Calculated properties

compound	symmetry	functional	energy separation to the next valence band of the same spin [eV]
CsGdTe2	P63/mmc	r²SCAN+rVV10	0.00
NiAl2S4	P4122	r2SCAN	0.00
monoclinic AgPtF6	C2/c, No. 15	r2SCAN	0.01
Tl2VBr5	Cmcm	r²SCAN+U+rVV10	0.00
tetragonal PtVO4	I4_1md, No. 109	r2SCAN	0.11
triclinic CoP2O7	P-1, No. 2	r²SCAN+U	0.00
cubic MnZrF6	Fm-3m	r²SCAN+U	0.00
trigonal CsHgCrBr6	P312, No. 149	r²SCAN+U+rVV10	0.00
monoclinic Ca2AgPuO6	C2/m, No. 12	r2SCAN	0.28
CmTeF	P4/nmm	r2SCAN	0.01
monoclinic K4NiPd3O8	C2/m, No. 12	r²SCAN+U	0.15
orthorhombic Ra2LaCu2CoO7	Pmmm, No. 47	r²SCAN+U	0.00
monoclinic RbCuCoCl4	P2_1/m, No. 11	r²SCAN+U+rVV10	0.04
rhombohedral CmAt3	R-3, No. 148	r²SCAN+rVV10	0.00
orthorhombic V2O3F	Cmcm, No. 63	r²SCAN+U	0.00
Pr3IrO7	Cmcm	r2SCAN	0.00